Simulation summary

[r²SCAN] tetragonal Ti₇Zn in I4/mmm, No. 139: atomic volume = 17 Å³ per atom